Calculated properties

HSE06 hybrid DFT predicts that K3SeF (space group Pnma) has a magnetic moment of 0.00 μB per formula unit.

r2SCAN+rVV10 gives Na2ScIn3Te6 (space group R-3m) a magnetic moment of 0.00 μB per formula unit.

r2SCAN meta-GGA predicts that CdNb2O6 (cadmium metaniobate) (space group Pbcn) has a magnetic moment of 0.00 μB/formula unit.

r2SCAN meta-GGA predicts that W2FePt (space group I4/mmm) has a total magnetic moment of 0.00 μB per formula unit.

r2SCAN meta-GGA gives tetragonal Mn2NiGa (space group I-4m2) a total spin moment per formula unit of 0.6 μB.

OFR2 gives NbNi7 (space group Fm-3m) (remark: another spin order may be lower) a net magnetic moment of 1.65 μB/formula unit.

HSE06 hybrid DFT gives VZnCd2Pb3 (space group C2/m) (remark: not the ground state) a total spin moment per formula unit of 3.19 μB.

r2SCAN meta-GGA predicts that LiWSiN3 (space group P63mc) has a magnetic moment of 0.00 μB/formula unit.